- KNdS₂(10-14) with a Mg₃P₂(100) overlayer: r2SCAN+rVV10 work of separation 0.59 J/m², shortest distance across 2.31 Å, interface dipole -0.06 eV
- NbGa₃(001) with a Li(100) overlayer: r2SCAN+rVV10 work of separation 2.23 J/m², shortest distance across 2.57 Å, contact potential -1.53 eV
- TaN(10-11) [P-62m] with a Ti₂O(0001) overlayer, coincidence cell 3: r2SCAN+rVV10 work of separation 4.50 J/m², shortest distance across 2.04 Å, contact potential 0.615 eV
- Fm-3m CaSe(100) on R-3m RbHoSe2(10-11), fit 2: r2SCAN+rVV10 work of separation 0.312 J/m², shortest distance across 3.04 Å, interface dipole 1.05 eV
- Ba₂TiO₄(10-1) with a cubic ZnS(110) overlayer: r2SCAN+rVV10 work of separation 0.83 J/m², shortest distance across 1.93 Å, interface dipole 1.55 eV
- Fm-3m TaC(100) on P21/m MoTe2(001): r2SCAN+rVV10 work of separation 0.930 J/m², shortest distance across 2.86 Å, contact potential -1.12 eV
- SrMg₂As₂(0001) with a WSi₂(110) overlayer: r2SCAN+rVV10 (remark: this method failed a lab check: work of separation) work of separation 1.54 J/m²
- hexagonal MoTe₂(0001) with a BaCO₃(100) overlayer, coincidence cell 2: r2SCAN+rVV10 work of separation 0.292 J/m², shortest distance across 3.13 Å, interface dipole -0.155 eV
- P6/mmm YSi2(10-10) on Pnma PbCl2(100): r2SCAN+rVV10 (remark: this method failed a lab check: work of separation) work of separation 0.48 J/m²
- LaTaO₄(001) with a Mg₂NF(101) overlayer: r2SCAN+rVV10 work of separation 1.14 J/m², shortest distance across 1.95 Å, interface dipole 0.210 eV
- Th₂N₂Te(101) with a Sr₂PdO₃(001) overlayer, coincidence cell 2: r2SCAN+rVV10 work of separation 1.08 J/m², shortest distance across 2.38 Å, interface dipole -0.806 eV
- film of RuAl(110) on tetragonal zirconia-structured HfO₂(101): r2SCAN+rVV10 (remark: this method failed a lab check: a work of adhesion's change between two substrates) work of separation 1.46 J/m², work of adhesion (at most twice the metal's surface energy) 1.46 J/m², contact angle 117 degrees
- Ta₂C(0001) with a ZrSi₂(010) overlayer: r2SCAN+rVV10 work of separation 5.23 J/m², shortest distance across 2.61 Å, contact potential -0.0328 eV
- Ta₂Si(101) with a NiSb₂(010) overlayer: r2SCAN+rVV10 work of separation 2.34 J/m², shortest distance across 2.37 Å, contact potential 0.64 eV
- Cu₂GeS₃(010) with a NbSb₂(001) overlayer: r2SCAN+rVV10 (remark: this method failed a lab check: work of separation) work of separation 2.34 J/m²
- BaO(100) with an Ag(100) overlayer: r2SCAN+rVV10 (remark: this method failed a lab check: work of separation) work of separation 0.602 J/m²